We ran r²SCAN+rVV10 on tetragonal Hg₂SnSe₄ (I-4) (temperature: 300 K) and found that its phonon thermal conductivity along the a axis is 1.1 W m⁻¹ K⁻¹, its b-axis lattice thermal conductivity is 1.1 W m⁻¹ K⁻¹ and its lattice thermal conductivity κl in the c direction is 0.78 W m⁻¹ K⁻¹.
When tetragonal ZrCo₂Si₂ (I4/mmm) is calculated with r2SCAN, the Zr 4d electron count per atom (filled states) is 3.1, the occupied Zr 4d band centre relative to EF is -2.81 eV, the Co 3d electron count per atom (filled states) is 8.0, the occupied Co 3d band centre relative to EF is -2.24 eV, the Si 3p electron count per atom (filled states) is 3.0 and the occupied Si 3p band centre relative to EF is -4.20 eV.
When orthorhombic BaEr₂CoO₅ (Pnma) is calculated with r²SCAN+U, the electron band mass is 5.90 m0.
When tetragonal CuSbOS (P4/nmm) is calculated with r²SCAN shifted to the HSE06 gap, the n(E ⊥ c) at 589 nm is 4.33 and the refractive index along the c axis at 589 nm is 4.31.
We ran r2SCAN on tetragonal Lu₅In₃O (I4/mcm) and found that its ωp is 1.6 eV, its rms electron speed at EF is 0.38 ×10⁶ m/s, its N(EF) for both spins is 0.17 per eV per atom, its electron-phonon coupling parameter λep is 0.11, its electron–phonon transport coupling constant λtr is 0.12 and its median phonon energy weighted by α_tr²F(ω)/ω is 12 meV.
We ran r²SCAN with HSE06 band edges on F incorporated on the O sublattice in 2H-copper scandium oxide (P6₃/mmc) (remark: further charges may be stable) and found that its (+1/-1) thermodynamic transition level above the valence band edge is 2.51 eV and its (+1/-1) thermodynamic transition level below the conduction band edge is 1.16 eV.
We ran r2SCAN on Sr2Ag4AuGa3 (P-4m2) and found that its Sr 4d projected DOS at the Fermi level (states/eV per Sr atom) is 0.46, its Ag 4d projected DOS at the Fermi level (states/eV per Ag atom) is 0.069, its Au 5d projected DOS at the Fermi level (states/eV per Au atom) is 0.071, its Ga 4s projected DOS at the Fermi level (states/eV per Ga atom) is 0.054 and its Ga 4p projected DOS at the Fermi level (states/eV per Ga atom) is 0.77.
We ran r2SCAN on orthorhombic HfPt₆Zn₅ (Cmmm) (remark: metallic, and in good metals electrons carry most of the heat) and found that its bulk modulus divided by modulus of rigidity is 2.68, its longitudinal speed of sound is 4.33 km s⁻¹, its vt is 2.16 km s⁻¹, its average acoustic velocity is 2.42 km s⁻¹, its ΘD is 294 K and its glass limit of κ_lat is 0.80 W m⁻¹ K⁻¹.
When orthorhombic EuNb₈O₁₄ (Pbam) is calculated with r2SCAN, the density is 6.58 g/cc, the energy relative to the most stable decomposition products is -23 meV per atom, the E_coh is 6.82 eV atom⁻¹ and the density of states at the Fermi energy is 0.18 per eV per atom.
We ran r²SCAN+rVV10 on the (111) surface of AsTe (Fm-3m) (ending in half a plane of Te over As) and found that its direction-averaged surface stress (tensile positive) is 0.7 N/m.
When orthorhombic SrPdSn (Pnma) is calculated with r2SCAN, the Bader volume averaged over Sr sites is 19.4 Å³, the Bader volume averaged over Pd sites is 26.9 Å³ and the Bader volume averaged over Sn sites is 28.1 Å³.
We ran r²SCAN+U on Sr3TiVO7 (I4mm) (remark: without LO-TO splitting) and found that its top zone-centre optical mode is 704 cm-1.